Calculated properties

## NaHSe (sodium hydrogen selenide) in Ama2
RS-DDH results
calculated smallest valence-to-conduction band gap at the same k-point: 4.990 eV